crystal, space group, case, functional, result
Nb6FePd, "Pm-3, #200", -, HSE06, calculated E_gap 0.00 eV
Ba2ZnSc(BO3)3, P-1, electrons, r2SCAN + SOC, absolute Seebeck coefficient S(T = 600 K) at doping level N = 1e+18 cm⁻³ -540 uV/K; absolute Seebeck coefficient S(T = 600 K) at doping level N = 1e+19 cm⁻³ -344 uV/K; absolute Seebeck coefficient S(T = 600 K) at doping level N = 1e+20 cm⁻³ -161 uV/K; absolute Seebeck coefficient S(T = 600 K) at doping level N = 1e+21 cm⁻³ -34 uV/K
TiCo2Pt, P4/mmm, -, r2SCAN, volume 12.9 Å^3/atom
BiSc6Se5, C2/m, -, r2SCAN, single-crystal elastic constant C11 138 GPa; single-crystal elastic constant C12 45.6 GPa; single-crystal elastic constant C13 61.8 GPa; single-crystal elastic constant C22 138 GPa; single-crystal elastic constant C23 62.4 GPa; single-crystal elastic constant C33 123 GPa
Sr2CaAs2, "Ibam, #72", -, r2SCAN + SOC, thermopower of the undoped material at 900 K assuming DOS-proportional scattering -397 uV/K
Mg2Cd3S2Se3, "R3m, #160", -, PET-OMAD-S (machine-learned potential), G_H 14.65 GPa; E_Hill 40.20 GPa; elastic constant C11 76.65 GPa; elastic constant C12 43.11 GPa; elastic constant C13 37.09 GPa; elastic constant C33 82.01 GPa
V12CoGa3, Pmmm, -, r2SCAN, bulk modulus 171 GPa
La4PtSn, "P21/m, #11", -, r2SCAN, D(E_F) 0.91 per eV per atom
NbV3Co4Si4, "P-43m, #215", -, r2SCAN, volume 13.4 Å^3/atom
NaAuS4O14, "P21/c, #14", -, r2SCAN shifted to the HSE06 gap, long-wavelength index of refraction 1.69; high-frequency relative permittivity 2.85; 589 nm refractive index 1.73; double refraction at long wavelengths 0.172; birefringence (λ = 589 nm) 0.216; Abbe number V_d 19
Y2CuZn5, "Cmcm, #63", -, r2SCAN, "bare plasma frequency ω_pl 3.76 eV; rms Fermi velocity ⟨v_F²⟩^(1/2) 4.41 ×10⁵ m/s; λ × ρ_0 16.2 ×10⁻¹⁶ Ω m²; smallest intraband plasma frequency 2.67 eV; ω_p,max 4.63 eV; resistivity–mean free path product along the best axis 10.7 ×10⁻¹⁶ Ω m²"
chalcopyrite CuGaS2, I-42d, Ga on S's site, r2SCAN with HSE06 band edges, donor level (+/0) above E_v 0.99 eV; donor level (+/0) below E_c 1.16 eV; acceptor level (0/−) above E_v 1.59 eV; acceptor level (0/−) below E_c 0.56 eV
α-Ti2Be17, -, -, r2SCAN, enthalpy of formation -0.21 eV per atom
AuCu5In2, "I4/mmm, #139", -, HSE06, calculated E_gap 0.00 eV
Sn(OH)Cl3·3H2O, P21/c, -, r2SCAN+rVV10, "tin 5s occupation number per atom 0.9; tin 5s band centre (filled states only, valence band top at zero) -7.41 eV; tin 5p occupation number per atom 1.0; tin 5p band centre (filled states only, valence band top at zero) -3.47 eV; oxygen 2p occupation number per atom 5.0; oxygen 2p band centre (filled states only, valence band top at zero) -3.74 eV"
tetragonal Bi2O2Te (103)/orthorhombic Bi2TeO6 (111) interface, -, -, r2SCAN+rVV10 with HSE06 band edges, barrier height for holes going from Bi2O2Te to Bi2TeO6 2.13 eV; barrier height for electrons going from Bi2TeO6 to Bi2O2Te -0.639 eV
NaLi2Bi, Fm-3m, -, r2SCAN, enthalpy of formation -0.60 eV per atom
Ga3Al4P7, I-4m2, on the lattice of Ga3Al4As7, LC-ωPBE, calculated direct band gap 6.792 eV
Mg8Sn2Bi, "C2/m, #12", -, r2SCAN, D(E_F) 0.29 per eV per atom
La2NiPt3Zn4, P-4m2, -, r2SCAN, Ni–Zn nearest-neighbor distance 2.47 angstrom; Pt–Zn nearest-neighbor distance 2.47 angstrom; La–Pt nearest-neighbor distance 3.20 angstrom
LaTiO2N (lanthanum titanium oxynitride), "I212121, #24", -, r2SCAN, ∂E_g/∂p 3.6 meV/GPa; calculated dE_g/d ln V -0.72 eV; calculated change in the smallest direct energy gap per unit volumetric strain -0.63 eV; bulk modulus 199 GPa
Sr3RhGa3, "C2/m, #12", -, r2SCAN, product of resistivity and electron mean free path along the least favourable axis 65.6 ×10⁻¹⁶ Ω m²
FrCoAmS3, "Cmcm, #63", -, HSE06, calculated E_g^dir 1.15 eV
Co4MnS8, C2/m, -, r2SCAN, per-axis rms displacement of Co atoms from equilibrium at 0 K 0.040 angstrom; per-axis rms displacement of Mn atoms from equilibrium at 0 K 0.044 angstrom; per-axis rms displacement of S atoms from equilibrium at 0 K 0.048 angstrom
Ti2TaSn, "Cmcm, #63", -, PET-OMat-S (machine-learned potential), bulk elastic modulus 131 GPa
CdMn3Br8, "R-3m, #166", -, r2SCAN+U+rVV10, energy separation to the next valence band of the same spin 0.00 eV
Ba2Mg4Zn3Al, "P-4m2, #115", -, r2SCAN, magnetization M 0.06 μB/atom
Cd3HgSSeTe2, "Amm2, #38", -, PBEsol, "speed of sound (shear waves, polycrystal) 1.490 km s⁻¹; Debye characteristic temperature from elastic data 160.4 K"
monoclinic arsenic selenide, -, Se 3d5/2 core electrons, HSE06, binding energy relative to the valence band maximum 52.83 eV
Sr2CuAu3As4, "P-4m2, #115", -, r2SCAN, perceptual lightness L* 70; CIELAB a* 2; CIE b* -2; CIELAB chroma C* 3
CuAuO2, R-3m, -, r2SCAN, asymptotic Curie temperature 165 K
TiVIn2, "P4/mmm, #123", -, r2SCAN, bulk elastic modulus 92 GPa